Calculated properties

When AlCuPdCa (space group R3m) is calculated with DFT-r2SCAN, the D(E_F) is 0.48 per eV per atom. We ran DFT-r2SCAN on Co2Sb3Te (space group Pm) and found that its D(E_F) is 0.24 per eV per atom. When CoMnGe4 (space group I4/m) is calculated with DFT-r2SCAN, the D(E_F) is 0.23 per eV per atom. When Al8Cu4Sm (space group I4/mmm) is calculated with DFT-r2SCAN, the D(E_F) is 0.24 per eV per atom.